Simulation summary

Li3CeSb2 in P-3m1 (at 300 K) was studied in r²SCAN, where its frequency below which heat is carried (50%) equals 47 cm-1 and its frequency below which heat is carried (90%) equals 87 cm-1.
ytterbium orthoborate in R-3c (at 300 K) was studied in r²SCAN, where its frequency below which heat is carried (50%) equals 58 cm-1 and its frequency below which heat is carried (90%) equals 151 cm-1.
silver indium tungsten oxide in P2/c (at 300 K) was studied in r²SCAN, where its frequency below which heat is carried (50%) equals 52 cm-1 and its frequency below which heat is carried (90%) equals 283 cm-1.
Ca2Sb in I4/mmm (at 600 K) was studied in r²SCAN+rVV10, where its frequency below which heat is carried (50%) equals 57 cm-1 and its frequency below which heat is carried (90%) equals 172 cm-1.
Sr2GaSbSe5 in Cmc2_1 (at 600 K) was studied in r²SCAN+rVV10, where its frequency below which heat is carried (50%) equals 34 cm-1 and its frequency below which heat is carried (90%) equals 111 cm-1.
RhSbS4 in C2/m (at 600 K) was studied in r²SCAN+rVV10, where its frequency below which heat is carried (50%) equals 70 cm-1 and its frequency below which heat is carried (90%) equals 144 cm-1.
Within r²SCAN+U, NiPtO4 in Cmmm (at 600 K) is found to have a frequency below which heat is carried (50%) of 107 cm-1 and a frequency below which heat is carried (90%) of 219 cm-1.
Within r²SCAN+rVV10, Ba6PtS5 in C2/m (at 600 K) is found to have a frequency below which heat is carried (50%) of 30 cm-1 and a frequency below which heat is carried (90%) of 91 cm-1.
Within r²SCAN+rVV10, AlIrBr6 in C2 (at 300 K) is found to have a frequency below which heat is carried (50%) of 37 cm-1 and a frequency below which heat is carried (90%) of 80 cm-1.
Within r²SCAN, La3SbO3 in C2/m (at 600 K) is found to have a frequency below which heat is carried (50%) of 45 cm-1 and a frequency below which heat is carried (90%) of 131 cm-1.
Within r²SCAN, AgRhGeS4 in Imma (at 600 K) is found to have a frequency below which heat is carried (50%) of 42 cm-1 and a frequency below which heat is carried (90%) of 155 cm-1.
magnesium aluminum boride in Imma (at 300 K) was studied in r²SCAN, where its frequency below which heat is carried (50%) equals 144 cm-1 and its frequency below which heat is carried (90%) equals 425 cm-1.
NaScCl4 in Pbcn (at 300 K) was studied in r²SCAN+rVV10, where its frequency below which heat is carried (50%) equals 39 cm-1 and its frequency below which heat is carried (90%) equals 161 cm-1.
Within r²SCAN, Sr2MnS3 in Pnma (at 600 K) is found to have a frequency below which heat is carried (50%) of 50 cm-1 and a frequency below which heat is carried (90%) of 123 cm-1.
Within r²SCAN+U, ZnFe(CO3)2 in P-1 (at 600 K) is found to have a frequency below which heat is carried (50%) of 95 cm-1 and a frequency below which heat is carried (90%) of 277 cm-1.
Sr2AlGeP in P21/m (at 300 K) was studied in r²SCAN+rVV10, where its frequency below which heat is carried (50%) equals 47 cm-1 and its frequency below which heat is carried (90%) equals 114 cm-1.
BaSrCa2Te4 in P2/m (at 600 K) was studied in r²SCAN+rVV10, where its frequency below which heat is carried (50%) equals 43 cm-1 and its frequency below which heat is carried (90%) equals 88 cm-1.
Within r²SCAN, Na5OsO6 in C2/m (at 300 K) is found to have a frequency below which heat is carried (50%) of 78 cm-1 and a frequency below which heat is carried (90%) of 435 cm-1.
Within r²SCAN, barium pyroborate in P-1 (at 300 K) is found to have a frequency below which heat is carried (50%) of 34 cm-1 and a frequency below which heat is carried (90%) of 112 cm-1.
Within r²SCAN, Ba2TiSnO6 in Fm-3m (at 600 K) is found to have a frequency below which heat is carried (50%) of 78 cm-1 and a frequency below which heat is carried (90%) of 295 cm-1.
LaAgO3 in Pbcm (at 600 K) was studied in r²SCAN, where its frequency below which heat is carried (50%) equals 49 cm-1 and its frequency below which heat is carried (90%) equals 141 cm-1.
Within r²SCAN, SrZrSi3O9 in P-6c2 (at 300 K) is found to have a frequency below which heat is carried (50%) of 56 cm-1 and a frequency below which heat is carried (90%) of 308 cm-1.
MgZn2O3 in Imm2 (at 300 K) was studied in r²SCAN, where its frequency below which heat is carried (50%) equals 75 cm-1 and its frequency below which heat is carried (90%) equals 172 cm-1.
CsPdF3 in Pm-3m (at 300 K) was studied in r²SCAN, where its frequency below which heat is carried (50%) equals 78 cm-1 and its frequency below which heat is carried (90%) equals 174 cm-1.